First-principles data

Within r2SCAN+U, Na3Mg2FeO6 (C2/m) is found to have an E_form of -2.07 eV atom⁻¹.

YNi2Ga5 (Immm) was studied in r2SCAN, Reuss's bound at 300 K, where its r2SCAN Reuss-averaged bulk modulus at room temperature equals 100.6 GPa.

beta-Sn was studied in optB88-vdW, where its D(E) averaged from about 0.2 eV below to about 0.2 eV above E_F equals 0.507 states/eV per atom, its ⟨v_F⟩ equals 12.19 10⁵ m/s, its directionally averaged bare plasma frequency equals 8.763 eV, its Drude ħω_p (ab-plane component) equals 9.127 eV, its Drude plasma frequency for light polarized along c equals 7.986 eV and its ⟨ρλ⟩ (orientational average) equals 8.518 10⁻¹⁶ Ω m².

Within Boltzmann equation in r2SCAN+U, with Ni's mass set to 180, inverse spinel NiFe2O4 (P4122) (temperature: 300, mass of: Ni, mass: 180.0) (remark: without scattering by spins) is found to have an orientation-averaged phonon thermal conductivity at room temperature from the Boltzmann transport equation using r²SCAN+U and a modified mass for one element of 17.38 W m-1 K-1, a maximum directional κ_lat at room temperature from the phonon BTE with r²SCAN+U force constants and an artificial mass for one element of 17.97 W m-1 K-1, a r2SCAN+U BTE phonon thermal conductivity κ_ph in the direction of poorest heat conduction at room temperature, with one element's atomic mass changed of 17.08 W m-1 K-1, a κ_L,max/κ_L,min at room temperature with the mass of one element modified (r²SCAN+U, BTE) of 1.05, an average isotopically pure lattice thermal conductivity at room temperature (BTE, r2SCAN+U, atomic mass of one element modified) of 17.78 W m-1 K-1 and a κ_L along a at room temperature (r2SCAN+U BTE, one element's mass changed) of 17.08 W m-1 K-1.

Within r2SCAN, YSbO4 (P21/c) is found to have a closest Sb–O contact distance of 1.94 Å and a closest Y–O contact distance of 2.21 Å.

Rb2CdP2Se6 (P21/c) was studied in r2SCAN+rVV10 shifted to the HSE06 gap, where its index of refraction at 589 nm almost perpendicular to the ab-plane equals 2.36, its refractive index at 589 nm for light polarized along b equals 2.48 and its index of refraction at 3° to the a-axis for a wavelength of 589 nm equals 2.55.

Within r2SCAN+U, Ag2NiPdF6 (P-1) is found to have a 24 component of the elastic stiffness tensor in Voigt notation of 4.4 GPa, a 25 component of the elastic stiffness tensor in Voigt notation of 0.9 GPa, a 26 component of the elastic stiffness tensor in Voigt notation of -12.0 GPa, a 34 component of the elastic stiffness tensor in Voigt notation of 4.0 GPa, a 35 component of the elastic stiffness tensor in Voigt notation of 16.6 GPa and a 36 component of the elastic stiffness tensor in Voigt notation of -1.6 GPa.

NaTbS2 (R-3m) (300 K) was studied in r2SCAN, where its v_median of heat carriers along the axis of largest κ equals 1.7 km s⁻¹ and its median τ of heat-carrying phonons along the κ_max direction equals 7.9 ps.

Within r2SCAN, MgZnCo4S8 (F-43m) is found to have a 11 component of the elastic stiffness tensor in Voigt notation of 162 GPa, a 12 component of the elastic stiffness tensor in Voigt notation of 85.8 GPa and a 44 component of the elastic stiffness tensor in Voigt notation of 66.2 GPa.

Within r2SCAN, Ca2MgRhO6 (C2/m) is found to have a 44 component of the elastic stiffness tensor in Voigt notation of 58.3 GPa, a 55 component of the elastic stiffness tensor in Voigt notation of 82.3 GPa, a 66 component of the elastic stiffness tensor in Voigt notation of 44.1 GPa, a 15 component of the elastic stiffness tensor in Voigt notation of -4.1 GPa, a 25 component of the elastic stiffness tensor in Voigt notation of -16.5 GPa and a 35 component of the elastic stiffness tensor in Voigt notation of -20.4 GPa.

NaFe2Mo3O12 (P-1) was studied in r2SCAN+U, where its paramagnetic Curie temperature θ_p equals -0.32 K.

Within HSE06, Cs2Ge3Br8 (C2/m) is found to have a calculated VBM–CBM gap of 3.43 eV.

Within r2SCAN, HoFe2Ge2 (I4/mmm) is found to have a shear modulus of 57.5 GPa, an elastic modulus (E) of 148 GPa, a Poisson ratio of 0.29, a mass per unit volume of 8.49 g/cm³, a K of 116 GPa and an elastic anisotropy (universal index) of 0.37.

MgMnSi2O6 (C2/c) was studied in r2SCAN+U and HSE06, where its static relative permittivity equals 7.3.

The point defect N_O in anhydrite (CaSO4) (on the 8g position, fractional coordinates 0.17, 0.51, 0.25) was studied in r2SCAN with HSE06 band edges (remark: further charges may be stable), where its zero-phonon energy for electron capture at a centre of charge 0 equals 5.02 eV, its structural relaxation energy after a defect of charge 0 captures an electron equals 1.52 eV, its mean phonon energy of the q → q − 1 electron-capture transition with q = 0 equals 91 meV, its Huang–Rhys factor S (lower bound, electron capture, q = 0) equals 16.7, its classical CC-diagram barrier to nonradiative electron trapping by a defect of charge 0 equals 2.00 eV and its PL band maximum ħω_max for radiative capture of a CBM electron in charge state 0 equals 3.49 eV.

The point defect Ge_Al (site 2 of 2) in Ga2Al2BAs5 (R3m) (substituted fraction x = 1/8) was studied in PBEsol, where its substitution energy equals 1.44 eV.

The point defect Ga_Mg (site 2 of 2) in Mg3HgS4 (Pmn21) (substituted fraction x = 1/12) was studied in PBEsol, where its substitution energy equals 2.44 eV.

Cs2RbInCl6 (Pmmn) was studied in r2SCAN+rVV10, where its principal component of the electric field gradient at the cesium site equals 3.02 ×10²¹ V/m², its Cs-site field-gradient asymmetry parameter equals 0.40, its magnitude of e²qQ/h at the Cs site equals 0.251 MHz, its highest zero-field quadrupole resonance frequency of the Cs nuclei equals 0.053 MHz, its principal component of the electric field gradient at the rubidium site equals -1.79 ×10²¹ V/m² and its Rb-site field-gradient asymmetry parameter equals 0.99.

Within r2SCAN, ScTiMo2C3 (Cm) is found to have a 2p orbital population per C atom (occupied states) of 3.2 and a C 2p-band center vs. E_F (occupied states) of -4.12 eV.

defect chalcopyrite CdIn2Se4 (I-4) was studied in r2SCAN+rVV10 shifted to the HSE06 gap, where its zero-frequency electronic refractive index equals 2.58, its ε_inf equals 6.67, its refractive index at 589 nm equals 2.91, its long-wavelength refractive-index anisotropy equals 0.015, its Δn at 589 nm equals 0.019 and its photon energy hν at the 1 per micron onset of direct absorption equals 1.89 eV.

BiS2 (C2/m) (300 K) was studied in r2SCAN+rVV10, where its a-axis κ_ph within one 100 nm crystallite equals 1.3 W m-1 K-1, its lattice thermal conductivity κ_L of an individual 100 nm crystallite along the b axis equals 3.2 W m-1 K-1 and its c-axis κ_ph within one 100 nm crystallite equals 0.99 W m-1 K-1.

Within HSE06, n-type conduction in CsSmO2 (P63/mmc) is found to have a highest power factor normalised by the relaxation time at room temperature of 11 ×10¹⁰ W/(m K² s), a highest power factor normalised by the relaxation time at 600 K of 32 ×10¹⁰ W/(m K² s) and a highest power factor normalised by the relaxation time at 900 K of 57 ×10¹⁰ W/(m K² s).

Within r2SCAN, the (11-20) face of Na11AgAl4F24 (R3) is found to have a specific surface energy of 0.59 J/m^2.

Within r2SCAN, Ca2CuGa3 (Cm) is found to have an avg. Im ε_inter for λ from 800 to 2500 nm of 25.